Y2Nb4Al3N3 (C2/c)
functional: r²SCAN
plasma energy: 2.12 eV
root mean square (RMS) electron velocity on the Fermi surface: 2.43 ×10⁵ m/s
interconnect figure of merit ρλ: 28.9 ×10⁻¹⁶ Ω m²
lowest Drude plasma frequency: 2.00 eV
plasma frequency along the direction where it is highest: 2.31 eV
product of resistivity and electron mean free path along the most favourable axis: 24.9 ×10⁻¹⁶ Ω m²

RuPt5 (P4/mmm)
functional: r²SCAN
rigidity modulus: 89.1 GPa
Young's modulus: 242 GPa
negative ratio of transverse to axial strain: 0.36
mass density: 19.9 g/cm^3
bulk modulus −V(∂P/∂V): 282 GPa
universal anisotropy: 0.13

Fe9Ge (C2/m)
functional: r²SCAN
elastic stiffness C46: -25.5 GPa

Cu2ZnSnTe3Se (Cm), (010) surface, ending in half a plane of CuTe over CuTe and, on the other side, ending in half a plane of CuTe over ZnSnTeSe
functional: r²SCAN+rVV10
averaged surface energy E_surf: 0.61 J m-2
mean tensile surface stress τ (in-plane average): 0.6 N/m

Y4MgTe5 (I4/m)
functional: r²SCAN+rVV10
avg. Bader vol. (Y): 17.4 Å^3
avg. Bader vol. (Mg): 7.0 Å^3
avg. Bader vol. (Te): 41.5 Å^3

Cu3O2 (R-3m)
functional: r²SCAN
net magnetization: 0.19 μB per atom

Ni2FeTaO6 (R3)
functional: r²SCAN+U
hole effective mass m_h* in the (001) plane: 4.0 mₑ
hole mass parallel to the c-axis: 40 mₑ

Y8Bi3Te4Se (R-3m)
functional: r²SCAN+rVV10
imaginary dielectric function ε_2 (interband only) at 0.5 eV: 39
imaginary dielectric function ε_2 (interband only) at 0.75 eV: 17
imaginary dielectric function ε_2 (interband only) at 1 eV: 7.1
imaginary dielectric function ε_2 (interband only) at 1.25 eV: 4.9
imaginary dielectric function ε_2 (interband only) at 1.5 eV: 4.7
imaginary dielectric function ε_2 (interband only) at 2 eV: 5.8